Simulation summary

We ran DFT (r2SCAN) on ErTl (Pm$\bar{3}$m) (remark: 4f levels left out) and found that its energy above hull is 20 meV/atom, its states at Fermi level is 0.73 per eV per atom, its unenhanced Sommerfeld coefficient is 3.42 mJ/(mol K²), its density is 11.83 g/cm³ and its formation energy with spin-orbit coupling is -0.457 eV/atom.
When BTa$_{4}$Te$_{5}$ (C2/m) is calculated with DFT (r2SCAN), the energy above hull is 41 meV/atom, the cohesive energy is 5.41 eV/atom, the states at Fermi level is 0.27 per eV per atom, the unenhanced Sommerfeld coefficient is 6.3 mJ/(mol K²), the density is 9.86 g/cm³ and the formation energy with spin-orbit coupling is -0.471 eV/atom.
When TiRhAu (Imm2) is calculated with DFT (r2SCAN), the energy above hull is 26 meV/atom, the cohesive energy is 5.14 eV/atom, the states at Fermi level is 0.45 per eV per atom, the unenhanced Sommerfeld coefficient is 3.21 mJ/(mol K²), the density is 12.29 g/cm³ and the formation energy with spin-orbit coupling is -0.637 eV/atom.
We ran DFT (r2SCAN) on C$_{2}$CrLa (Amm2) and found that its energy above hull is 85 meV/atom, its states at Fermi level is 0.34 per eV per atom, its unenhanced Sommerfeld coefficient is 3.24 mJ/(mol K²) and its density is 6.04 g/cm³.
We ran DFT (r2SCAN) on Al$_{3}$La$_{2}$Ru (R$\bar{3}$m) and found that its energy above hull is 71 meV/atom, its cohesive energy is 4.66 eV/atom, its states at Fermi level is 0.67 per eV per atom, its unenhanced Sommerfeld coefficient is 9.48 mJ/(mol K²) and its density is 6.10 g/cm³.
When Fe$_{2}$NbTi (P4/mmm) is calculated with DFT (r2SCAN), the energy above hull is 88 meV/atom, the cohesive energy is 5.19 eV/atom, the states at Fermi level is 0.82 per eV per atom, the unenhanced Sommerfeld coefficient is 7.68 mJ/(mol K²) and the density is 7.44 g/cm³.
When AuS$_{2}$Ti (R$\bar{3}$m) is calculated with DFT (r2SCAN), the energy above hull is 61 meV/atom, the cohesive energy is 4.57 eV/atom, the states at Fermi level is 0.40 per eV per atom, the unenhanced Sommerfeld coefficient is 3.80 mJ/(mol K²), the density is 6.80 g/cm³ and the formation energy with spin-orbit coupling is -1.052 eV/atom.
When Fe$_{2}$MoSi (P4/mmm) is calculated with DFT (r2SCAN), the energy above hull is 198 meV/atom, the cohesive energy is 4.97 eV/atom, the states at Fermi level is 0.25 per eV per atom, the unenhanced Sommerfeld coefficient is 2.32 mJ/(mol K²) and the density is 7.86 g/cm³.
When Th2B2C3 (Pnnm) is calculated with DFT (r2SCAN), the energy above hull is 0.0 meV/atom, the cohesive energy is 7.27 eV/atom, the states at Fermi level is 0.18 per eV per atom, the unenhanced Sommerfeld coefficient is 3.01 mJ/(mol K²), the density is 9.02 g/cm³ and the formation energy with spin-orbit coupling is -0.536 eV/atom.
When Al$_{2}$Au$_{4}$Hf (R$\bar{3}$m) is calculated with DFT (r2SCAN), the energy above hull is 72 meV/atom, the cohesive energy is 4.31 eV/atom, the states at Fermi level is 0.47 per eV per atom, the unenhanced Sommerfeld coefficient is 7.77 mJ/(mol K²), the density is 13.34 g/cm³ and the formation energy with spin-orbit coupling is -0.451 eV/atom.
We ran DFT (r2SCAN) on InRu$_{2}$Sc$_{8}$ (Imm2) and found that its energy above hull is 49 meV/atom, its cohesive energy is 4.66 eV/atom, its states at Fermi level is 0.71 per eV per atom, its unenhanced Sommerfeld coefficient is 18.5 mJ/(mol K²) and its density is 4.78 g/cm³.
When GeSiZr$_{2}$ (Amm2) is calculated with DFT (r2SCAN), the energy above hull is 17 meV/atom, the cohesive energy is 5.89 eV/atom, the states at Fermi level is 0.23 per eV per atom, the unenhanced Sommerfeld coefficient is 2.20 mJ/(mol K²) and the density is 6.48 g/cm³.
When Sr2Ni3PtGe4 (P-4m2) is calculated with DFT (r2SCAN), the energy above hull is 49 meV/atom, the cohesive energy is 4.44 eV/atom, the states at Fermi level is 0.52 per eV per atom, the unenhanced Sommerfeld coefficient is 12.3 mJ/(mol K²), the density is 7.82 g/cm³ and the formation energy with spin-orbit coupling is -0.563 eV/atom.
We ran DFT (r2SCAN) on CoPd2Te4 (C2/m) and found that its energy above hull is 59 meV/atom, its cohesive energy is 3.37 eV/atom, its states at Fermi level is 0.58 per eV per atom, its unenhanced Sommerfeld coefficient is 9.59 mJ/(mol K²), its density is 8.27 g/cm³ and its formation energy with spin-orbit coupling is -0.225 eV/atom.
We ran DFT (r2SCAN) on Sb$_{4}$V$_{5}$ (I4/m) and found that its energy above hull is 65 meV/atom, its cohesive energy is 3.94 eV/atom, its states at Fermi level is 0.31 per eV per atom, its unenhanced Sommerfeld coefficient is 6.48 mJ/(mol K²), its density is 6.68 g/cm³ and its formation energy with spin-orbit coupling is -0.209 eV/atom.
When CaRuSb (P4/nmm) is calculated with DFT (r2SCAN), the energy above hull is 113 meV/atom, the cohesive energy is 4.27 eV/atom, the states at Fermi level is 0.64 per eV per atom, the unenhanced Sommerfeld coefficient is 4.50 mJ/(mol K²), the density is 6.34 g/cm³ and the formation energy with spin-orbit coupling is -0.625 eV/atom.
We ran DFT (r2SCAN) on Ce$_{2}$LaPb$_{3}$Pd$_{2}$Rh (Amm2) and found that its energy above hull is 0.0 meV/atom, its cohesive energy is 4.58 eV/atom, its states at Fermi level is 0.53 per eV per atom, its unenhanced Sommerfeld coefficient is 11.25 mJ/(mol K²) and its density is 10.34 g/cm³.
We ran DFT (r2SCAN) on CaCoP$_{2}$Rh (I$\bar{4}$m2) and found that its energy above hull is 42 meV/atom, its cohesive energy is 4.74 eV/atom, its states at Fermi level is 0.36 per eV per atom, its unenhanced Sommerfeld coefficient is 4.25 mJ/(mol K²) and its density is 5.85 g/cm³.
We ran DFT (r2SCAN) on Fe$_{3}$Si (triiron silicide) (I4/mmm) and found that its energy above hull is 20 meV/atom, its cohesive energy is 4.86 eV/atom, its states at Fermi level is 0.41 per eV per atom, its unenhanced Sommerfeld coefficient is 3.84 mJ/(mol K²) and its density is 7.03 g/cm³. In the lab, Fe3Si (D0_3, Fm-3m) shows a density of 7.25 g/cm³ (from lattice parameters).
When As$_{4}$Ni$_{4}$Ta$_{5}$ (I4/m) is calculated with DFT (r2SCAN), the energy above hull is 50 meV/atom, the cohesive energy is 5.84 eV/atom, the states at Fermi level is 0.39 per eV per atom, the unenhanced Sommerfeld coefficient is 12.1 mJ/(mol K²), the density is 12.82 g/cm³ and the formation energy with spin-orbit coupling is -0.461 eV/atom.
When La3Rh4Pb13 (Pm-3n) is calculated with DFT (r2SCAN), the energy above hull is 0.0 meV/atom, the cohesive energy is 3.95 eV/atom, the states at Fermi level is 0.37 per eV per atom, the unenhanced Sommerfeld coefficient is 17.6 mJ/(mol K²), the density is 11.3 g/cm³ and the formation energy with spin-orbit coupling is -0.440 eV/atom.
When Cu$_{4}$P$_{3}$Y (P4/mmm) is calculated with DFT (r2SCAN), the energy above hull is 64 meV/atom, the cohesive energy is 4.24 eV/atom, the states at Fermi level is 0.14 per eV per atom, the unenhanced Sommerfeld coefficient is 2.72 mJ/(mol K²) and the density is 6.22 g/cm³.
When CuAuZn2 (Pmmn) is calculated with DFT (r2SCAN), the energy above hull is 6 meV/atom, the cohesive energy is 2.73 eV/atom, the states at Fermi level is 0.26 per eV per atom, the unenhanced Sommerfeld coefficient is 2.44 mJ/(mol K²), the density is 11.52 g/cm³ and the formation energy with spin-orbit coupling is -0.177 eV/atom.
We ran DFT (r2SCAN) on NiPd$_{2}$Sc$_{3}$Sn$_{3}$ (P$\bar{6}$2m) and found that its energy above hull is 0.0 meV/atom, its cohesive energy is 4.68 eV/atom, its states at Fermi level is 0.26 per eV per atom, its unenhanced Sommerfeld coefficient is 5.40 mJ/(mol K²), its density is 7.53 g/cm³ and its formation energy with spin-orbit coupling is -0.824 eV/atom.
When AuPt$_{9}$Zr$_{2}$ (P4/mmm) is calculated with DFT (r2SCAN), the energy above hull is 11 meV/atom, the cohesive energy is 6.25 eV/atom, the states at Fermi level is 0.64 per eV per atom, the unenhanced Sommerfeld coefficient is 18.0 mJ/(mol K²), the density is 18.32 g/cm³ and the formation energy with spin-orbit coupling is -0.726 eV/atom.
When InZn$_{3}$Zr$_{4}$ (P4/mmm) is calculated with DFT (r2SCAN), the energy above hull is 35 meV/atom, the cohesive energy is 4.02 eV/atom, the states at Fermi level is 0.47 per eV per atom, the unenhanced Sommerfeld coefficient is 8.80 mJ/(mol K²) and the density is 7.28 g/cm³.
When CuNiSb$_{4}$ (P2$_{1}$/c) is calculated with DFT (r2SCAN), the energy above hull is 70 meV/atom, the cohesive energy is 3.15 eV/atom, the states at Fermi level is 0.47 per eV per atom, the unenhanced Sommerfeld coefficient is 6.72 mJ/(mol K²), the density is 7.88 g/cm³ and the formation energy with spin-orbit coupling is -0.024 eV/atom.
We ran DFT (r2SCAN) on MgSc$_{2}$Zn$_{3}$ (P$\bar{3}$m1) and found that its energy above hull is 8 meV/atom, its cohesive energy is 2.71 eV/atom, its states at Fermi level is 0.57 per eV per atom, its unenhanced Sommerfeld coefficient is 7.98 mJ/(mol K²) and its density is 4.80 g/cm³.
We ran DFT (r2SCAN) on Ni$_{4}$Si (I4/m) and found that its energy above hull is 57 meV/atom, its cohesive energy is 4.95 eV/atom, its states at Fermi level is 0.88 per eV per atom, its unenhanced Sommerfeld coefficient is 10.40 mJ/(mol K²) and its density is 8.37 g/cm³.
When Ba$_{2}$GaO$_{6}$Pt (R$\bar{3}$m) is calculated with DFT (r2SCAN), the energy above hull is 40 meV/atom, the cohesive energy is 4.96 eV/atom, the states at Fermi level is 0.40 per eV per atom, the unenhanced Sommerfeld coefficient is 9.5 mJ/(mol K²), the density is 7.75 g/cm³ and the formation energy with spin-orbit coupling is -2.020 eV/atom.
When Mo$_{3}$W (Cm) is calculated with DFT (r2SCAN), the energy above hull is 4 meV/atom, the cohesive energy is 6.21 eV/atom, the states at Fermi level is 0.47 per eV per atom, the unenhanced Sommerfeld coefficient is 4.44 mJ/(mol K²), the density is 12.47 g/cm³ and the formation energy with spin-orbit coupling is 0.004 eV/atom.
We ran DFT (r2SCAN) on AsLaPPd$_{2}$ (P4/nmm) and found that its energy above hull is 32 meV/atom, its cohesive energy is 4.71 eV/atom, its states at Fermi level is 0.32 per eV per atom, its unenhanced Sommerfeld coefficient is 3.85 mJ/(mol K²) and its density is 8.08 g/cm³.